First-principles data

TlHgO(PO$_4$) in C2/c, monoclinic / hybrid DFT (HSE06) / computed lowest direct bandgap 2.48 eV / computed SOC-corrected band gap 2.17 eV / computed minimum vertical band gap in the presence of SOC 2.46 eV
kesterite Cu$_2$ZnSnSe$_4$ / hybrid DFT (HSE06) / computed lowest direct bandgap 0.78 eV / computed SOC-corrected band gap 0.70 eV / computed minimum vertical band gap in the presence of SOC 0.70 eV; vs lab value: band gap 1.0 eV (tetragonal), band gap 1.05 eV (single crystal, electrolyte electroreflectance)